Simulation summary

With vdW-DF, we obtain for hexagonal Sb2Te (space group P-3m1) a D(E) averaged from about 0.2 eV below to about 0.2 eV above EF of 0.074 states/eV per atom.
Calculations on La3Sb2Te (space group P-3m1) with SevenNet-0 (machine-learned potential) yield a wavenumber of the lowest-lying optical phonon at the Brillouin zone centre (negative if imaginary) of 59.04 1/cm.
Calculations on In5SnSb3Te (space group P1) with r2SCAN+rVV10 yield a modulus of rigidity (G) of 19.9 GPa, a Young's modulus E of 51.7 GPa, a transverse contraction ratio of 0.30, a ρ of 5.60 g/cm^3, a bulk modulus of 42.6 GPa and a universal anisotropy factor AU of 0.64.
With r2SCAN meta-GGA, we obtain for Si substituting for In (next to 8 In and 4 Sn) in In3Sn4 (space group I4/mmm) (1 in 15) a D(E) averaged from about 0.4 eV below to about 0.4 eV above EF of 0.457 states/eV per atom.
With r2SCAN + spin-orbit coupling, we obtain for C4H4O2 (space group P-1) a hole-band spin splitting of 0.00 meV, a linear spin-splitting coefficient for holes of 0.00 eV Å, an energy separation of the spin-split conduction bands of 0.00 meV and a conduction-band spin-splitting constant α of 0.00 eV Å.
With r2SCAN+rVV10 with HSE06 band edges, we obtain for nitrogen replacing oxygen (NO) in C3H3InO6 (space group P63) (6c (0.02, 0.58, 0.76)) an E_ZPL (electron capture, initial charge 0) of 3.44 eV and an E_rel (e⁻ capture at q = 0) of 2.69 eV.
Calculations on Li4Tl3Pb (space group I4/mmm) with r2SCAN meta-GGA yield a calculated bandgap of 0.00 eV.
Calculations on Er2Mo3O10(SeO3)2·H2O (space group P21/m) with HSE06 hybrid DFT (remark: 4f levels left out) yield a calculated bandgap of 2.46 eV.